Calculated properties

compound & symmetry & theory & magnetic moment [μB per formula unit] \\
\hline
orthorhombic KSn₃As₃ & Pnma, orthorhombic & HSE & 0.00 \\